Computed values

r²SCAN gives PbHoCuSe3 [Pnma] a vibrational entropy at 50 K of 51.0 J/(mol K), a vibrational entropy at 100 K of 118.8 J/(mol K), a vibrational entropy at 200 K of 210.6 J/(mol K), a vibrational entropy at 298 K of 267.6 J/(mol K), a vibrational entropy at 600 K of 370.8 J/(mol K) and a vibrational entropy at 1000 K of 447.0 J/(mol K).